## MoPt₆Zn intermetallic (space group P4/mmm, tetragonal)
DFT-PBEsol results
cell volume (8 atoms): 118.2 Å³
volume per atom: 14.77 Å³

## TlCo(SO4)2 (space group C2/m)
DFT-r2SCAN results
cell volume: 339.6 Å³
number of atoms in the cell: 24

## vanadium nickel silicide VNi₄Si₅ (space group P3m1, trigonal)
DFT-HSE06 results
cell volume (Z = 1): 129.1 Å³

## Mn₈BeCa₇Te₈O₄₈ (space group P3, trigonal)
DFT-HSE06 results
cell volume: 890.6 Å³
number of atoms in the cell: 72
volume per atom: 12.37 Å³

## Mn₂K₃Br₃Cl₄ (space group Immm, orthorhombic)
r2SCAN+U+rVV10 results
cell volume: 687.1 Å³
number of formula units Z: 2
volume per atom: 28.63 Å³

## Au₂MgSiSe₄ (space group I-42m, tetragonal)
mBEEF results
cell volume (16 atoms): 390.6 Å³
volume per atom: 24.41 Å³

## manganese iron aluminum silicide MnFeAl₃Si (space group P4₂/mnm, tetragonal)
DFT-r2SCAN results
cell volume: 592.8 Å³
number of formula units Z: 8
volume per atom: 12.35 Å³

## calcium hafnium zirconium nitride Ca₃HfZr₂N₆ (space group C2/m, monoclinic)
PET-OMat-S (machine-learned potential) results
cell volume (Z = 2): 319.9 Å³

## Sc₂Cu₂In intermetallic (space group P4/mbm, tetragonal)
DFT-r2SCAN results
cell volume (Z = 2): 178.8 Å³

## ordered Si₀.₅Ge₀.₅ (space group Cm, monoclinic)
PET-MAD-S 1.6 (machine-learned potential) results
cell volume: 256.8 Å³
number of atoms in the cell: 12

## Ag2Cu3 (space group R-3m)
DFT-HSE06 results
cell volume (hexagonal axes, Z = 3): 217.7 Å³

## titanium cobalt antimonide Ti₂CoSb (space group P2₁/m, monoclinic)
DFT-HSE06 results
cell volume: 134.1 Å³
number of atoms in the cell: 8

## Ir₂AgAuSn₈ intermetallic (space group I4/mmm, tetragonal)
r2SCAN+SOC results
cell volume (24 atoms): 557.2 Å³

## B2 AlPd (space group Pm-3m, cubic)
DFT-r2SCAN results
cell volume (Z = 1): 28.42 Å³

## Cd₄ZnS₄Te (space group I-4, tetragonal)
DFT-r2SCAN results
cell volume: 513.9 Å³
number of atoms in the cell: 20

## AuNb₄C₂O (space group P-6m2, hexagonal)
DFT-r2SCAN results
cell volume (Z = 1): 106.0 Å³
volume per atom: 13.25 Å³